DFT results

Li1 Na1 S1 in P4/nmm, electron carriers / HSE06 + spin-orbit coupling / Seebeck coefficient at 900 K (doping 1e+18 per cm³) -494 μV/K / Seebeck coefficient at 900 K (doping 1e+19 per cm³) -299 μV/K / Seebeck coefficient at 900 K (doping 1e+20 per cm³) -128 μV/K
Ca3Si2P4 in P21/c, holes / HSE06 + spin-orbit coupling / Seebeck coefficient at 900 K (doping 1e+18 per cm³) 598 μV/K / Seebeck coefficient at 900 K (doping 1e+19 per cm³) 400 μV/K / Seebeck coefficient at 900 K (doping 1e+20 per cm³) 212 μV/K / Seebeck coefficient at 900 K (doping 1e+21 per cm³) 88 μV/K
CaAu2SnSe4 in I222, electrons / HSE06 + spin-orbit coupling / Seebeck coefficient at 900 K (doping 1e+18 per cm³) -587 μV/K / Seebeck coefficient at 900 K (doping 1e+19 per cm³) -391 μV/K / Seebeck coefficient at 900 K (doping 1e+20 per cm³) -214 μV/K / Seebeck coefficient at 900 K (doping 1e+21 per cm³) -95 μV/K
Cu(NH3)2Br in C2/c, holes / r2SCAN + spin-orbit coupling / Seebeck coefficient at 900 K (doping 1e+18 per cm³) 724 μV/K / Seebeck coefficient at 900 K (doping 1e+19 per cm³) 526 μV/K / Seebeck coefficient at 900 K (doping 1e+20 per cm³) 328 μV/K / Seebeck coefficient at 900 K (doping 1e+21 per cm³) 132 μV/K